Calculated properties

With DFT (PBEsol), we obtain for Zr₆FeBi₂ in P6̄2m a volume of the conventional unit cell of 192.5 Å³ and a number of formula units Z of 1.
With rev-vdW-DF2, we obtain for demicheleite-(I) (BiSI) a volume of the conventional unit cell of 403.2 Å³, a number of formula units Z of 4 and a volume per atom of 33.60 Å³.
Calculations on YLuO₃ in R3c with MACE-MPA-0+D3(BJ) (machine-learned potential) yield a volume of the conventional unit cell (hexagonal axes, Z = 6) of 418.5 Å³.
With r2SCAN meta-GGA, we obtain for Fe2HfSb in P63/mmc a volume of the conventional unit cell of 130.6 Å³, a number of atoms in the cell of 8 and a volume per atom of 16.32 Å³.
With r2SCAN+D3(BJ)-ATM+SOC, we obtain for Mg₈SiSn₃ in Pm3̄m a volume of the conventional unit cell of 290.5 Å³ and a number of formula units Z of 1.
With MACE-MPA-0 (machine-learned potential), we obtain for LiTlSnP2 in P-4m2 a volume of the conventional unit cell (Z = 1) of 140.9 Å³ and a volume per atom of 28.18 Å³.
With HSE06+D3, we obtain for CuPtSbS₂ in P3m1 a volume of the conventional unit cell of 96.70 Å³ and a number of atoms in the cell of 5.
With DFT (PBE), we obtain for Ba3ZnP2O in P4/mmm a volume of the conventional unit cell (7 atoms) of 222.6 Å³.
Calculations on Sb7GaAs8 in Pm with PBE+D4 yield a volume of the conventional unit cell (Z = 1) of 393.5 Å³ and a volume per atom of 24.59 Å³.
Calculations on RbKAg2Se2 in P4mm with r2SCAN meta-GGA yield a volume of the conventional unit cell (6 atoms) of 163.8 Å³.
With GFN1-xTB (tight binding), we obtain for SiGe in R3m a volume of the conventional unit cell (hexagonal axes) of 554.5 Å³, a number of formula units Z of 12 and a volume per atom of 23.10 Å³.
Calculations on Mg₄TaNbN₆ in Cm with r2SCAN meta-GGA yield a volume of the conventional unit cell of 315.9 Å³, a number of formula units Z of 2 and a volume per atom of 13.16 Å³.
With r2SCAN+rVV10, we obtain for cubic CsGeBr₃ a volume of the conventional unit cell (5 atoms) of 165.8 Å³.
Calculations on RbTlLiMnH₆ in P3m1 with HSE06 hybrid DFT yield a volume of the conventional unit cell of 140.8 Å³ and a number of atoms in the cell of 10.
With DFT (PBEsol), we obtain for Li₃Al₂As₂ in C2/m a volume of the conventional unit cell (Z = 2) of 281.9 Å³.
Calculations on CdZn₃SSe₃ in R3m with PET-OMAD-S+D3(BJ) (machine-learned potential) yield a volume of the conventional unit cell (hexagonal axes) of 532.3 Å³ and a number of formula units Z of 3.
Calculations on In₂AlPAs₂ in I4̄m2 with PET-MAD-S 1.6 (machine-learned potential) yield a volume of the conventional unit cell of 306.9 Å³ and a number of formula units Z of 2.
With HSE06 hybrid DFT, we obtain for MnIrP in P-62m a volume of the conventional unit cell of 126.6 Å³ and a number of atoms in the cell of 9.
With r2SCAN meta-GGA, we obtain for NbCoPtAl in F222 a volume of the conventional unit cell of 234.0 Å³ and a number of formula units Z of 4.
Calculations on VCr₂InB₄ in Pmmm with r2SCAN+rVV10 yield a volume of the conventional unit cell (8 atoms) of 76.19 Å³.
With r2SCAN meta-GGA, we obtain for ZrNbSi₂ in P2₁/m a volume of the conventional unit cell (Z = 2) of 131.6 Å³.
Calculations on La₂Au₂Sb in P4/mbm with r2SCAN+rVV10 yield a volume of the conventional unit cell of 264.2 Å³, a number of atoms in the cell of 10 and a volume per atom of 26.42 Å³.
Calculations on MgIrRhAl in F4̄3m with vdW-DF2 yield a volume of the conventional unit cell (16 atoms) of 240.4 Å³.
Calculations on Ca3LaTa3O12 in R3m with DFT (PBEsol) yield a volume of the conventional unit cell (hexagonal axes) of 716.8 Å³ and a number of formula units Z of 3.